[DFT-PBEsol] FeIn2Se4 in I-42m: volume of the unit cell (14 atoms) = 374.0 Å³
[SevenNet-0 (machine-learned potential)] Ga1 Hf4 Mn1 in #124: volume of the conventional unit cell = 232.9 Å³, number of atoms in the cell = 12